Calculated properties

G0W0 from r²SCAN run on orthorhombic PrScO3 (Pnma, orthorhombic), on the r2SCAN structure (remark: 4f levels left out) finished: calculated minimum direct band gap = 6.83 eV [experiment: band gap 4.74 eV]
HSE06 run on monoclinic Rb3Nd2TbTe6 (C2/m, monoclinic) (remark: 4f levels left out) finished: calculated minimum direct band gap = 2.50 eV
HSE06 run on cubic Y3MoO6 (Ia-3, cubic) finished: calculated minimum direct band gap = 2.80 eV, calculated band gap with SOC = 2.78 eV, density ρ = 5.41 g/cm³, formation energy ΔEcp relative to the most competing phases = 86 meV atom⁻¹
HSE06 run on cubic K3AsS3 (P2_13, cubic) finished: calculated minimum direct band gap = 3.62 eV, calculated band gap with SOC = 3.57 eV, density ρ = 2.26 g/cm³, formation energy ΔEcp relative to the most competing phases = -55 meV atom⁻¹
HSE06 run on monoclinic AgVCl5 (C2/c, monoclinic) finished: calculated minimum direct band gap = 1.68 eV
HSE06 run on rhombohedral Cs2LiCu3F12 (R-3m, rhombohedral) finished: calculated minimum direct band gap = 3.03 eV
HSE06 run on orthorhombic Sr2ZnBi2 (Pbcm, orthorhombic) finished: calculated minimum direct band gap = 0.64 eV, calculated band gap with SOC = 0.17 eV, calculated minimum vertical band gap in the presence of SOC = 0.17 eV
HSE06 run on monoclinic Ba2LaBiO6 (C2/m, monoclinic) finished: calculated minimum direct band gap = 3.88 eV, calculated band gap with SOC = 3.61 eV, density ρ = 7.07 g/cm³, formation energy ΔEcp relative to the most competing phases = -55 meV atom⁻¹ [experiment: optical gap 1.77 eV (monoclinic double perovskite, powder, diffuse reflectance)]